Simulation summary

Mg2Ge2As3P (space group C2) by DFT-r2SCAN => formation energy -0.37 eV per atom
BaSn2 (space group P6/mmm) by DFT-PBEsol => formation energy -0.57 eV per atom
SnGe2Si6C (space group Cm) by PET-MAD-S 1.6 (machine-learned potential) => formation energy 0.19 eV per atom
Ti3MoCu2 (space group P4/mmm) by PET-OMat-S (machine-learned potential) => formation energy -0.10 eV per atom
Rh2Ir (space group Immm) by DFT-r2SCAN => formation energy -0.03 eV per atom
Cu2HgSiTeS3 (space group Cm) by r2SCAN+rVV10 => formation energy -0.37 eV per atom
CdHfN2 (space group R-3m) by DFT-HSE06 (remark: doubtful: it includes the strain energy of another functional's geometry) => formation energy -0.81 eV per atom
Y2Rh5Al2Sn (space group P4/mbm) by DFT-r2SCAN => formation energy -0.92 eV per atom
NaLi2PdCl6 (space group P1) by DFT-r2SCAN => formation energy -1.45 eV per atom
Pd5PtSi (space group P4/mmm) by DFT-r2SCAN => formation energy -0.35 eV per atom
La4PdPt3Si4 (space group Cc) by r2SCAN-L (remark: doubtful: it includes the strain energy of another functional's geometry) => formation energy -1.12 eV per atom
W2ZnC (space group R-3m) by DFT-HSE06 (remark: doubtful: it includes the strain energy of another functional's geometry) => formation energy 0.24 eV per atom
Na2In2S3Se (space group C2) by MS0 (remark: doubtful: it includes the strain energy of another functional's geometry) => formation energy -0.96 eV per atom
FeCoRh6 (space group P4/mmm) by DFT-r2SCAN => formation energy -0.04 eV per atom
VCu (space group Pm-3m) by MS1 => formation energy 0.22 eV per atom
Li2CoSi3 (space group P63/mmc) by DFT-r2SCAN => formation energy -0.30 eV per atom
CaAu7 (space group Fm-3m) by DFT-r2SCAN => formation energy -0.23 eV per atom
Cd6RhO8 (space group Fm-3m) by DFT-r2SCAN => formation energy -1.17 eV per atom
Cr2Ni5Ir2 (space group P-1) by DFT-r2SCAN => formation energy -0.02 eV per atom
ZrZn2Sb (space group I-4m2) by vdW-DF3-opt2 (remark: doubtful: it includes the strain energy of another functional's geometry) => formation energy -0.33 eV per atom
V4I5Br3 (space group Cm) by DFT (LDA) (remark: not the ground state; doubtful: it includes the strain energy of another functional's geometry) => formation energy -0.91 eV per atom
B6C (space group R-3m) by DFT-r2SCAN => formation energy -0.04 eV per atom
Mn2FeAl3 (space group P4/mmm) by DFT-r2SCAN => formation energy -0.28 eV per atom
BiFeInTe4 (space group P4/nmm) by r2SCAN+rVV10 => formation energy -0.14 eV per atom
YAuGe (space group P63mc) by rev-vdW-DF2 => formation energy -0.89 eV per atom
Ti3Pt2B4 (space group P-3m1) by DFT-r2SCAN => formation energy -0.95 eV per atom
Cr4AgZnTe5Se3 (space group Cm) by r2SCAN+rVV10 (remark: doubtful: it includes the strain energy of another functional's geometry) => formation energy -0.52 eV per atom
La2NiIr4P3 (space group P-4m2) by DFT-r2SCAN => formation energy -0.98 eV per atom
KMn6(P3O10)(P2O7)2 (space group P21/m) by r2SCAN+U => formation energy -2.48 eV per atom
BaLa2Ti3O10 (space group P21/m) by DFT-r2SCAN => formation energy -3.57 eV per atom
HfTiIr6 (space group Fm-3m) by DFT-r2SCAN => formation energy -0.82 eV per atom
VAu2 (space group Cmcm) by r2SCAN, corrected for spin-orbit coupling => formation energy -0.19 eV per atom